Calculated properties

ordered Sr0.5Ca0.5La2InN (space group I4/mmm, tetragonal) by optB86b-vdW -> cell volume (20 atoms) 525.8 Å³
PdB2O4 (space group I-42d, tetragonal) by r2SCAN -> cell volume 779.5 Å³, number of formula units Z 12
MoAs (space group P63/mmc) by MACE-MPA-0 (machine-learned potential) -> cell volume (4 atoms) 63.95 Å³
Rh2Sb (space group Fm-3m, cubic) by MS2 -> cell volume 213.5 Å³, number of atoms in the cell 12, volume per atom 17.79 Å³
Fe7Ni9 (space group I4/mmm, tetragonal) by r2SCAN (remark: not the ground state; doubtful) -> cell volume (32 atoms) 356.0 Å³
BaSrPdO3 (space group Imm2, orthorhombic) by CHGNet 0.3.0 (machine-learned potential) -> cell volume 203.9 Å³, number of formula units Z 2
CuHf (space group Pm-3m) by revPBE -> cell volume (Z = 1) 34.93 Å³
Ga4Al2N3P3 (space group C222) by r2SCAN -> cell volume 365.7 Å³, number of atoms in the cell 24, volume per atom 15.24 Å³
Zn2FeScO5 (space group P63/mmc, hexagonal) by r²SCAN+U -> cell volume 212.6 Å³, number of atoms in the cell 18, volume per atom 11.81 Å³
ZrWMo (space group Imma, orthorhombic) by MACE-MPA-0 (machine-learned potential) -> cell volume 222.4 Å³, number of atoms in the cell 12, volume per atom 18.53 Å³
Zr2Co2Zn (space group P4/mbm, tetragonal) by r2SCAN -> cell volume 161.8 Å³, number of atoms in the cell 10, volume per atom 16.18 Å³
Cd3SnPb2As3Sb3 (space group Cm) by PET-OMat-S (machine-learned potential) -> cell volume 810.8 Å³, number of formula units Z 2
ordered Zr0.5Ti0.5Si2 (space group F222, orthorhombic) by PET-OMat-S (machine-learned potential) -> cell volume (24 atoms) 372.7 Å³, volume per atom 15.53 Å³
CuAu-ordered InGaP2 (space group P-4m2) by GFN1-xTB (tight binding) -> cell volume 96.24 Å³, number of formula units Z 1
C36H34N4O4 (space group P-1, triclinic) by r²SCAN+rVV10 -> cell volume (Z = 1) 698.1 Å³
cadmium tetraphosphide (CdP4) (space group P21/c, monoclinic) by PBE -> cell volume 210.9 Å³, number of formula units Z 2